Calculated properties

Calculations on Y5Sc (space group Cm) with r2SCAN meta-GGA yield a net magnetization of 0.69 μB per atom. Calculations on NiCuIn (space group F-43m) (on the lattice of NiAuIn) with TM yield a net magnetization of 0.00 μB per atom.